Simulation summary

formula	symmetry	system	theory	remark	result
UGeS	P4/nmm	(001) surface, ending in S over U	r2SCAN meta-GGA	-	work function 4.19 eV
ZrSe<sub>2</sub>S	P2<sub>1</sub>/m	-	r²SCAN+rVV10	without LO-TO splitting	top optical phonon 341 cm⁻¹